At the GGA-PBEsol level, CuIn2 in Fm-3m (remark: doubtful: differences from other cells or methods may come from unequal k-meshes, smearings or other settings) shows a mean coefficient of linear thermal expansion at room temperature of 19.22 ppm/°C and a thermodynamic Grüneisen parameter γ_th at room temperature of 2.021.
At the HSE06 + spin-orbit coupling level, CuSiAsS in R3m shows an undoped Seebeck coefficient at 600 K in the density-of-states scattering model of -449 μV/K and an undoped Seebeck coefficient at 900 K in the density-of-states scattering model of -313 μV/K.
At the r²SCAN level, Au_Pt (next to 8 Co and 4 Pt) in Co4Pt5 in I4/mmm, #139 (site fraction 1/15) shows an a-axis length of 8.166 Å, a lattice constant c of 3.693 Å, an average bond length at the dopant site (12 nearest neighbors) of 2.737 Å and a relative variation of the volume per atom of 0.591 %.
According to r²SCAN+rVV10, ordered Mg2.5Zn0.5NiSbTe2 in R3m, #160 has a bulk elastic modulus of 65 GPa.
At the HSE06 + spin-orbit coupling level, n-type carriers in nalipoite (NaLi2PO4) shows a Seebeck coefficient at room temperature and a carrier concentration of 1e+18 cm⁻³ of -420 μV/K, a Seebeck coefficient at room temperature and a carrier concentration of 1e+19 cm⁻³ of -228 μV/K and a Seebeck coefficient at room temperature and a carrier concentration of 1e+20 cm⁻³ of -77 μV/K.
According to r²SCAN, ZrPd7 in Fm-3m has an imaginary part of the interband dielectric function at 0.5 eV of 134, an imaginary part of the interband dielectric function at 0.75 eV of 66, an imaginary part of the interband dielectric function at 1 eV of 38, an imaginary part of the interband dielectric function at 1.25 eV of 26, an imaginary part of the interband dielectric function at 1.5 eV of 19 and an imaginary part of the interband dielectric function at 2 eV of 22.
According to HSE, Li3Mn2Cr2O8 in P-1 has a largest sphere-integrated Mn moment magnitude of 3.35 μB and a largest sphere-integrated Cr moment magnitude of 2.45 μB.
At the r²SCAN+rVV10 level, Ni2VS3 in P21/m shows a principal EFG component V_zz at the V site of -3.70 ×10²¹ V/m², a vanadium electric field gradient (EFG) asymmetry parameter of 0.14, a magnitude of C_Q(V) of 4.65 MHz and a highest-frequency V NQR line of 0.994 MHz.
At the r²SCAN level, Ba2LuSbO6 in Fm-3m, #225 (300 K) shows a 100 × F_cubic/F_harmonic at classical thermal displacements of 14, a 4ph percentage of the scattering rate of heat-carrying modes of 17 and a Wigner coherence term as a percentage of total κ_L of 5.
According to r²SCAN+U, Ag2FeNpO6 in C2/m, #12 has a n(Ag 4d) per atom summed over filled states of 9.8, a DOS-weighted average of E − E_VBM over occupied Ag 4d states of -1.59 eV, a n(Fe 3d) per atom summed over filled states of 5.6, a DOS-weighted average of E − E_VBM over occupied Fe 3d states of -6.15 eV, a n(Np 6d) per atom summed over filled states of 1.8 and a DOS-weighted average of E − E_VBM over occupied Np 6d states of -4.26 eV.
According to r²SCAN+rVV10, HgSbI in C2/m has a magnitude of C_Q(I) of 355 MHz and a highest-frequency I NQR line of 107 MHz.
At the PBEsol+DMFT level, TiMoPt4Ag2 in P-4m2, #115 (same cell size and shape as TiMoCo4Ag2) shows a max. long-lived d moment (PM state) of 0.861 μB, a maximum equal-time d-shell moment of 1.961 μB and an effective mass enhancement of 1.359.
At the MACE-MPA-0 (machine-learned potential) level, FeCo2AlC in P4/mmm, #123 shows an enthalpy of formation of -0.2 eV/atom.
According to r²SCAN with HSE06's shift, amorphous Si37In12Te51 (remark: a learned potential made the glass) has a n(1550 nm) of 3.349.
At the r²SCAN+rVV10 level, the V2O5·3H2O (20-1) surface in C2, #5 (atoms: as cut) shows a surface semi-local DFT ionization potential (IP) of 7.22 eV and a surface electron affinity χ from a semilocal functional of 6.96 eV.
At the r²SCAN level, BaTiRhP2 in I-4m2 shows a n(P 3p) per atom summed over filled states of 4.1 and a centroid of the occupied P 3p PDOS (E_F = 0) of -3.42 eV.
According to r²SCAN+rVV10 shifted to the HSE06 gap, K2PdTeSe in Imm2, #44 has a static index of refraction (electronic only) of 2.54, an electronic contribution to the dielectric constant of 6.45, a refractive index n (λ = 589 nm) of 3.14, a birefringence in the long-wavelength limit of 0.911, a birefringence at a wavelength of 589 nm of 1.731 and a direct absorption onset at α = 1 μm⁻¹ of 2.25 eV.
At the r²SCAN level, Co2UN2 in C2/c, #15 shows a density of 10.27 g cm⁻³, a decomposition energy (negative if stable) of 176 meV atom⁻¹, an E_coh of 5.66 eV/atom and a DOS(E_F) of 0.64 per eV per atom.
At the r²SCAN level, SrCa2Pd6Pt3 in R-3m, #166 shows an unscreened Drude plasma energy of 3.04 eV, a minimum unscreened plasma energy over polarizations of 2.79 eV, a lowest plasmon energy ħω_pl of 8.76 eV, a plasmonic quality factor −ε_1/ε_2 at 633 nm of 0.37, an opaque-surface solar absorptance α_sol of 38 % and a visible light transmission (VLT) through a 10 nm film of 25 %.
According to r²SCAN+rVV10 shifted to the HSE06 gap, tetragonal CsPb2Br5 has a direct absorption onset at α = 1 μm⁻¹ of 4.19 eV, a calculated onset energy in excess of the band gap E_g of 0.32 eV, a direct absorption onset at α = 10 μm⁻¹ of 4.38 eV, a 589 nm absorption coefficient due to k-conserving transitions of 0.00 per μm and a limiting efficiency of a 0.5-micrometre-thick solar cell based on the direct absorption spectrum of 0.0 %.
At the LAK level, Al3PAs2 in P3m1 shows a volume per atom of 23 Å3/atom.
At the linear response in PBEsol level, Sc8O7 in Fm-3m, #225 shows a dimensionless e-ph coupling constant of 0.88.
At the r²SCAN+rVV10 level, Sr2SnSe4 in P21/c shows a mean atoms-in-molecules (AIM) basin volume for Sr of 20.2 Å3, a mean atoms-in-molecules (AIM) basin volume for Sn of 20.2 Å3 and a mean atoms-in-molecules (AIM) basin volume for Se of 36.3 Å3.
According to LAK, potassium nitrite (KNO2) in Amm2, #38 has a reciprocal of the direction-averaged inverse hole effective mass of 2.637 m_0.